Calculated properties

At the PBEsol level, Hg3S2Te2Zn (space group P3m1) (remark: without LO-TO splitting) shows a top optical phonon of 299 cm⁻¹.
According to optB86b-vdW, hcp Pt (space group P63/mmc) (remark: without LO-TO splitting) has a top optical phonon of 177 cm⁻¹.
According to r2SCAN+rVV10, BiAlBr6 (space group P-1) (remark: without LO-TO splitting) has a top optical phonon of 426 cm⁻¹.
According to r2SCAN, AlO4P (space group P63mc) (remark: has imaginary modes; without LO-TO splitting) has a top optical phonon of 1283 cm⁻¹.
At the PBEsol level, AsMgZr3 (space group Pm-3m) (remark: without LO-TO splitting) shows a top optical phonon of 393 cm⁻¹.
At the r2SCAN+rVV10 level, Te3Tl2 (space group C2/c) (remark: without LO-TO splitting) shows a top optical phonon of 147 cm⁻¹.
According to r2SCAN, AcO2SeY (space group P4mm) (remark: without LO-TO splitting) has a top optical phonon of 454 cm⁻¹.
At the optB88-vdW level, O3ScY (space group Imma) (remark: without LO-TO splitting) shows a top optical phonon of 692 cm⁻¹.